| Compound | Symmetry | Case | Functional | Remark | Result |
|---|---|---|---|---|---|
| V2CSb | P6_3/mmc | - | r2SCAN | - | absorptive part of the interband relative permittivity at 3 eV 13; absorptive part of the interband relative permittivity at 5 eV 14 |
| Ni(111) bonded to Zr-terminated SrZrO3(010) | - | - | r2SCAN+rVV10 with HSE06 band edges | - | electron barrier height 2.18 eV |
| AgGaSe2(101) (I-42d) grown on AgI(110) (F-43m) | - | - | r2SCAN+rVV10 | - | work of separation 0.40 J/m2; minimum distance across the interface d_min 2.65 Å; dipole-induced potential shift at the interface -0.49 eV |
| C17H11Br2NO2 | P-1 | - | r2SCAN+rVV10 | - | electric field gradient Vzz at N -7.47 ×10²¹ V/m²; EFG asymmetry parameter η at the N site 0.08; size of the N NMR quadrupolar coupling CQ 3.69 MHz; position of the highest-frequency peak in the nitrogen NQR spectrum 2.85 MHz |
| shcherbinaite (divanadium pentoxide) | - | oxygen interstitial (O(i)), in the growth that favours it most | r2SCAN+rVV10 with HSE06 band edges | further charges may be stable | formation energy at the VBM for charge state 0 1.83 eV; formation energy at the VBM for charge state -2 7.10 eV |
| (10-11)-oriented Y6AsO12 surface | R-3 | top layer O, then Y | r2SCAN | - | electron work function 5.04 eV |
| C2H5Cl3O | Pca21 | - | r2SCAN+rVV10 | - | E_f -0.43 eV/atom |
| MoTaCa2O6 | C2/m | - | r2SCAN+U | - | convex hull distance ΔE_hull 0.0 meV/atom; mass per unit volume 6.07 g/cc; formation energy per atom including spin-orbit coupling -3.071 eV/atom |
| CdP2(100) (Pna2_1)/SrTe(100) (Fm-3m) heterojunction | - | - | r2SCAN+rVV10 with HSE06 band edges | - | valence band offset (film relative to the substrate) 0.31 eV; conduction band offset (film relative to the substrate) 0.23 eV |
| V3Sn(110) (Pm-3n) grown on BaTiO3(110) (P4mm) | - | - | r2SCAN+rVV10 | - | minimum distance across the interface d_min 1.85 Å; dipole-induced potential shift at the interface 0.17 eV |
| BaCO3(001) (Pnma)/SnS2(0001) (P-3m1) heterojunction | - | - | r2SCAN+rVV10 with HSE06 band edges | - | valence band offset (film relative to the substrate) 0.85 eV; conduction band offset (film relative to the substrate) 4.84 eV |
| (110)-oriented RhLaSi2 surface | Cmcm | top layer La, then Si | r2SCAN | - | isotropic part of the surface stress tensor (positive for tension) 1.6 N/m |
| InCuIrNb | F-43m | - | r2SCAN | - | energy separation between the two highest valence bands 0.00 eV |
| EuC2 | I4/mmm | - | r2SCAN | - | plasma frequency 1.15 eV; Fermi-surface rms average of vF 0.98 ×10⁵ m/s; bulk resistivity × electron mean free path 49.2 ×10⁻¹⁶ Ω m²; min. plasma freq. 0.83 eV; highest plasma frequency ωp in any direction 1.28 eV; resistivity × MFP along the best axis 36.7 ×10⁻¹⁶ Ω m² |
| (311)-oriented InNi2O4 surface | Fd-3m | - | r2SCAN | - | E_surf 1.17 J/m2 |
| tungstenite (tungsten(IV) sulfide) | P6_3/mmc | oxygen–molybdenum defect pair (O(S)–Mo(W)) | HSE06 | shallow levels aren't counted | only thermodynamically stable charge state 0 e |
| (11-20)-oriented CuAcTeO6 surface | P312 | 5.2 Å film | r2SCAN+D3(BJ) | doubtful: it includes the strain energy of another functional's geometry | E_surf 1.19 J/m2 |
| CuAgF6 | R-3 | - | r2SCAN | - | magnetic moment on the silver atom 0.83 μ_B; magnetic moment on the copper atom -1.06 μ_B; magnetic moment on the fluorine atom 0.03 μ_B |
| Sr3UO6 | P21/c | - | r2SCAN | - | highest lattice vibrational frequency 712 cm^-1; average phonon wavenumber 269 cm^-1; Debye temperature from the mean lattice vibrational frequency 517 K; widest gap in the phonon density of states 48 cm^-1; zero-point energy 50.1 meV/atom; cv at 298 K 0.353 J/g·K |
| AlSb | P42/mnm | - | r2SCAN + SOC | The undoped crystal's own electrons and holes change the coefficient by 10 μV/K or more up to 10¹⁸ per cm³ at 900 K, and the second set's often at heavier doping and lower temperature too. Those values hang on the gap, and on giving electrons and holes the same relaxation time. r2SCAN usually makes a gap too narrow. HSE06 gives these bands a gap of 1.12 eV | σaa/τ at zero doping and T = 600 K 0.00064 ×10¹⁸ per Ω m s; σaa/τ at zero doping and T = 900 K 0.023 ×10¹⁸ per Ω m s; intrinsic electrical conductivity in the c direction divided by the relaxation time at 600 K 0.00040 ×10¹⁸ per Ω m s; intrinsic electrical conductivity in the c direction divided by the relaxation time at 900 K 0.018 ×10¹⁸ per Ω m s |
| MgCa2O3 | Cmc2_1 | - | r2SCAN | - | mass per unit volume 3.21 g/cc; formation energy ΔEcp relative to the most competing phases 55 meV/atom; cohesive energy (E_coh) 5.48 eV/atom |
| SnInHoCl6 | P312 | - | r2SCAN+rVV10 shifted to the HSE06 gap | 4f levels left out | direct absorption onset at α = 1 μm⁻¹ 4.10 eV; calculated E_onset − Eg 0.05 eV; direct absorption onset at α = 10 μm⁻¹ 4.51 eV; absorption coefficient at 589 nm from direct transitions 0.00 per μm; ideal solar conversion efficiency of a 0.5 micron thick PV cell without phonon-assisted absorption 0.0 % |
| Al16Co7Hf6 | Fm-3m | - | r2SCAN | - | magnetic polarization J 0.18 T; spin polarization ratio at the Fermi level -40 % |
| double perovskite IrLuBa2O6 | - | - | r2SCAN | - | average Bader volume per Ba atom 22.0 Å^3; average Bader volume per Lu atom 11.2 Å^3; average Bader volume per Ir atom 11.0 Å^3; average Bader volume per O atom 12.7 Å^3 |